Computed values

Cu2CdSnTe3Se (Cm) was studied in r2SCAN+rVV10, where its electron effective mass m* equals 0.18 m_e. Sr$_{5}$OSe$_{4}$ (No. 79) was studied in HSE06, where its calculated band gap equals 3.3 eV. Within r²SCAN, Bi$_{3}$Pd$_{12}$Sc (No. 123) is found to have a N(E$_{F}$) of 0.55 per eV per atom. HoHg (Pm-3m) was studied in r²SCAN, where its N(E$_{F}$) equals 0.65 per eV per atom. Ca2Pd2Sn (Immm) was studied in r²SCAN, where its product of resistivity and electron mean free path along the least favourable axis equals 38.6 ×10⁻¹⁶ Ω m². P-4m2 AlInAs$_{2}$(112) [zincblende (110)] deposited on Ia-3d Y$_{3}$Al$_{5}$O$_{12}$(110) was studied in r2SCAN+rVV10 with HSE06 band edges, where its valence band step from Y$_{3}$Al$_{5}$O$_{12}$ to AlInAs$_{2}$ equals 3.41 eV and its conduction band step from Y$_{3}$Al$_{5}$O$_{12}$ to AlInAs$_{2}$ equals -1.44 eV. Within r²SCAN, MgNbTeO6 (P-31c) is found to have an average Bader volume of Mg of 5.2 Å³, an average Bader volume of Nb of 9.3 Å³, an average Bader volume of Te of 10.5 Å³ and an average Bader volume of O of 13.8 Å³. CuV2S4 (F-43m) was studied in r²SCAN, where its calculated band gap equals 0.1 eV. When CuV2S4 (spinel, Fd-3m) is measured, the band gap is 0 eV (a metal, no gap).